r²SCAN predicts that K2La(NO3)5·2H2O in Fdd2 has a ⟨q_Bader⟩(K) of 0.91 e, a ⟨q_Bader⟩(La) of 2.29 e, a ⟨q_Bader⟩(N) of 0.90 e, a ⟨q_Bader⟩(H) of 0.63 e and a ⟨q_Bader⟩(O) of -0.65 e.
r²SCAN gives monazite-type YPO4 an energy of the self-trapped electron level below the conduction band edge of 1.73 eV and an electron self-trapping energy of 0.70 eV.
PBEsol gives Cd3ZnSe3Te in Pm (-1.6% biaxial strain in the (010) plane) a lowest Γ-point phonon frequency excluding acoustic modes (imaginary reported as negative) of 32.17 cm^-1.
r2SCAN with HSE06 band edges predicts that Ga on Sr's site in SrGaAlS4 in P4/nbm (remark: further charges may be stable) has a (+1/−1) CTL above the VBM of 1.40 eV and a (+1/−1) CTL below the CBM of 2.34 eV.
r2SCAN+rVV10 gives ThTl3Cl7 in Cm a mean atoms-in-molecules (AIM) basin volume for Tl of 31.6 Å^3, a mean atoms-in-molecules (AIM) basin volume for Th of 19.9 Å^3 and a mean atoms-in-molecules (AIM) basin volume for Cl of 30.8 Å^3.
r2SCAN+rVV10 predicts that GeP3 in R-3m has a pressure coefficient of the highest-frequency mode of -0.9 cm-1/GPa, a γi of the highest-frequency mode of -0.11, a lowest mode Grüneisen parameter γi, excluding modes below 50 cm-1 of -0.26 and an incompressibility of 53 GPa.
r²SCAN predicts that CrZnTeO6 in P-31c has a net magnetization of 0.22 Bohr magnetons per atom.
r2SCAN+rVV10 gives Y2Se3 in C2/m a mh* (⊥ ab plane) of 0.42 m_e, a hole eff. mass (a direction) of 1.1 m_e and a m*h,b of 1.2 m_e.
PBEsol+DMFT at 600 K with J = 1 eV and a fixed double counting predicts that Heusler AlTiFe2 (j: 1.0, double counting: fixed, bands: pbesol, kelvin: 600) has a DMFT magnetic-ion character of the band-edge states (lesser of the two edge values, 0 if there is no gap or a broad band defines it) of 0.00 %.
r²SCAN predicts that TiP4O12 in C2/c has an energy above the convex hull of 45 meV atom⁻¹, a cohesive energy of the solid of 5.49 eV/atom and a D_calc of 2.86 g/cm3.
r2SCAN+rVV10 predicts that Tl3In5Se8 in P422 has a ΔEf of -0.64 eV/atom.
r²SCAN gives Cu5Te4 in Amm2 an average volume per atom of 21.2 Å³/atom.
r2SCAN + spin-orbit coupling predicts that Cr2Y3N6 in C2/m has a MAE of 0.040 meV per magnetic atom.
HSE06 gives C6H4N2O7U in P212121 a calculated band gap of 4.24 eV.
r²SCAN predicts that AlNiCoFe in F-43m has a lattice parameter a of 5.718 Å.
r2SCAN+rVV10 gives PdTlCsCl4 in Pmmm an energy above the convex hull of 26 meV atom⁻¹, a cohesive energy of the solid of 3.18 eV/atom, a D_calc of 4.24 g/cm3 and a formation energy with SOC of -1.323 eV/atom.
r2SCAN with HSE06 band edges gives substitutional B on the Si site in Si5O25P6 in R-3 (Wyckoff 6c, x = 0, y = 0, z = 0.43) (remark: further charges may be stable) an emission bandwidth at 300 K for electron capture by a center of charge 0 of 1.08 eV.
r²SCAN predicts that Tc2AcO8Br in C2/m has an O 2p PDOS per atom integrated over occupied states of 4.6, a normalized first moment of the occupied O 2p projected density of states about the VBM of -2.94 eV, a Br 4p PDOS per atom integrated over occupied states of 5.3 and a normalized first moment of the occupied Br 4p projected density of states about the VBM of -0.28 eV.
PBEsol predicts that neutral Nb on the In site in InNb in I4/mmm (24-atom simulation cell) has a density of electronic states g(E) within roughly 0.4 eV on either side of the Fermi level of 0.703 states/eV per atom.
r2SCAN+rVV10 shifted to the HSE06 gap gives InPbCl3 in R-3 a long-wavelength index of refraction of 2.16, an ion-clamped dielectric constant of 4.65, a real part of the complex refractive index at 589 nm of 2.28, a zero-frequency electronic birefringence Δn(0) of 0.089, an optical anisotropy Δn (589 nm) of 0.151 and a Vd of 12.
r2SCAN shifted to the HSE06 gap gives Au2BaGeS4 in C2221 a calculated energy difference ΔE (absorption onset minus band gap) of 0.34 eV, a direct absorption edge (α = 10 μm⁻¹) of 3.03 eV, a linear absorption coefficient (direct transitions, 589 nm) of 1.1 per μm and a maximum theoretical PV efficiency for a 0.5-micrometer-thick absorber (direct absorption only) of 16.2 %.
EV93 predicts that substitutional Mg on the Hf site in monoclinic HfO2 in P21/c (25% Mg-doped) has a total spin moment ms of the cell of 2 Bohr magnetons and a maximum local spin moment of 0.549 Bohr magnetons.
LDA+SOC gives HfMo2SiC4 in P3m1 (remark: doubtful: it includes the strain energy of another functional's geometry) a ΔEf of 0.21 eV/atom.
r2SCAN and HSE06 gives RuGdO4 in P-1 an ion-clamped dielectric constant of 7.26, an ionic contribution to the dielectric constant of 26.0, an optical refractive index of 2.69, a birefringence Δn of 0.290, an optical reflectivity at photon energies below Eg of 0.210 and an electronic polarisability of 11.9 Å³ per formula unit.